Calculated properties

Compound, Symmetry, System, Theory, Remark, Surface energy γ [J m-2]
orthorhombic Zr3ZnO, #63, "(130)-oriented surface, top layer Zn, then Zr", DFT (r2SCAN), -, 1.63
Y3PBi2, P-3m1, "(10-10) surface, 14.6 Å film", DFT (r2SCAN), doubtful: it includes the strain energy of another functional's geometry, 1.32
monoclinic Y8IrZn2, #12, "(100)-oriented surface, 8.4-Å-thick slab", DFT (r2SCAN), -, 1.23
triclinic GeTe3, #1, (01-2)-oriented surface, r2SCAN+rVV10, -, 0.31
rhombohedral Y4BiPdTe3, #160, (10-11)-oriented surface, r2SCAN+rVV10, -, 0.65
tetragonal ScFeGe, #139, "(100)-oriented surface, 7.8-Å-thick slab", SevenNet-0 (machine-learned potential), -, 1.47
orthorhombic Nb2N3, #62, (100)-oriented surface, DFT (r2SCAN), -, 1.54
cubic BaAuTiTaO6, #216, (211)-oriented surface, DFT (r2SCAN), may be polar, 1.36
cubic PtSbAs, #198, (100)-oriented surface, r2SCAN+rVV10, -, 1.24
rhombohedral BaNiF6, #166, "(11-20)-oriented surface, 11.0-Å-thick slab", hybrid DFT (HSE06), -, 0.22
Ti11Ge4N18, C2/m, (001) surface, DFT (r2SCAN), -, 0.09
ilmenite NaSbO3, R-3, (0001) surface, r2SCAN+rVV10, -, 0.47
monoclinic In2ZrF6, #12, "(010)-oriented surface, 11.6-Å-thick slab", hybrid DFT (HSE06), -, 0.12
tetragonal BePbP2, #122, (112)-oriented surface, DFT (r2SCAN), -, 0.63
rhombohedral ordered IrAsTe0.375Se0.625, #146, (01-12)-oriented surface, r2SCAN+rVV10, -, 1.49
SrThSbS, P4/nmm, (001) surface, r2SCAN+rVV10, -, 0.60
rhombohedral NiCu3Al3, #160, "(11-20)-oriented surface, 4.0-Å-thick slab", EAM (force field), -, 1.56
Ca2MnSnO6, P21/c, (110) surface, r2SCAN+U, -, 1.44
tetragonal Cs2GeI4, #139, "(100)-oriented surface, 11.6-Å-thick slab", DFT (r2SCAN), -, 0.13
half-Heusler TiNiGe, #216, "(110)-oriented surface, 11.9-Å-thick slab", DFT (r2SCAN), -, 2.40
In2(CN2)3, R-3c, (01-12) surface, DFT (r2SCAN), -, 0.49
monoclinic InAl4Bi2Sb3, #5, (22-3)-oriented surface, r2SCAN+rVV10, -, 0.65
orthorhombic SrCuScTe2S, #63, "(001)-oriented surface, top layer a half-occupied layer of SrCuS, then Te", DFT (r2SCAN), -, 0.47
monoclinic Cu3MgGaGeO6, #5, (100)-oriented surface, DFT (r2SCAN), -, 0.88